{"formula": "Sr2NbO4", "sg": "I4/mmm", "xc": "r2SCAN", "density [g/cm³]": 5.40, "energy above competing phases [meV/atom]": 28, "cohesive energy [eV/atom]": 6.08, "states at Fermi level [per eV per atom]": 0.24}
{"formula": "ramsdellite MnO2", "sg": "Pnma", "case": "at 600 K", "xc": "r2SCAN+U", "frequency below which heat is carried in 100 nm grains (50%) [cm-1]": 162, "frequency below which heat is carried in 100 nm grains (90%) [cm-1]": 339}
{"formula": "ZrCa2O4", "sg": "Pbam", "case": "positive charge carriers (holes)", "xc": "r2SCAN+SOC", "Seebeck coefficient at 600 K (doping 1e+18 per cm³) [μV/K]": 792, "Seebeck coefficient at 600 K (doping 1e+19 per cm³) [μV/K]": 593, "Seebeck coefficient at 600 K (doping 1e+20 per cm³) [μV/K]": 395, "Seebeck coefficient at 600 K (doping 1e+21 per cm³) [μV/K]": 201}
{"formula": "Mg3W3Si4O10S6F2", "sg": "Cm", "xc": "r2SCAN+rVV10", "volume [Å³/atom]": 13.9}
{"formula": "KFr2As", "sg": "P63/mmc", "xc": "r2SCAN+rVV10", "theoretical least direct gap [eV]": 0.27, "theoretical band gap with spin-orbit coupling [eV]": 0.08, "theoretical least direct gap with spin-orbit coupling [eV]": 0.19}
{"formula": "Cu2Ga2STe3", "sg": "C2", "xc": "LDA", "remark": "doubtful: the gap is so narrow that the bands may be inverted", "hole mass (harmonic mean over directions) [m_e]": 0.140}
{"formula": "FeRb3O3", "sg": "C2/m", "xc": "HSE06", "theoretical least direct gap [eV]": 3.53}
{"formula": "Rb2RhC2O6", "sg": "C2/m", "xc": "r2SCAN", "hole mass (along b) [m_e]": 2.7}
{"formula": "rhombohedral LaAlO3", "sg": "R-3c", "case": "Hf on Al's site next to a vacancy of O", "xc": "HSE06", "binding energy (positive if they attract) (Fermi level at the valence band's top) [eV]": -1.04, "binding energy (positive if they attract) (Fermi level at mid-gap) [eV]": -1.04}
{"formula": "K2Cu5(OH)4Cl8·2H2O", "sg": "Pc", "xc": "r2SCAN shifted to the HSE06 gap", "onset of direct absorption at 1 per μm [eV]": 3.12, "theoretical onset above band gap [eV]": 0.14, "onset of direct absorption at 10 per μm [eV]": 3.22, "direct absorption at 589 nm [per μm]": 0.00, "efficiency of an ideal solar cell 0.5 μm thick by direct absorption [%]": 3.3}
{"formula": "VLi4Br6F", "sg": "Cm", "xc": "r2SCAN+U+rVV10", "energy above hull [meV/atom]": 61, "density [g/cm³]": 3.43}
{"formula": "RuNiMoW", "sg": "Pmmm", "xc": "r2SCAN", "field gradient Vzz (Ni) [×10²¹ V/m²]": -1.45, "field gradient's asymmetry (Ni)": 0.43, "quadrupole coupling size (Ni) [MHz]": 5.68, "highest NQR line (Ni) [MHz]": 2.92, "field gradient Vzz (Ru) [×10²¹ V/m²]": -2.84, "field gradient's asymmetry (Ru)": 0.01}